cubic PbHgNa2 in F-43m by DFT-r2SCAN → Fermi-level DOS projected onto Hg 5d orbitals (per eV per Hg atom) 0.010, Fermi-level DOS projected onto Pb 6s orbitals (per eV per Pb atom) 0.015, Fermi-level DOS projected onto Pb 6p orbitals (per eV per Pb atom) 0.40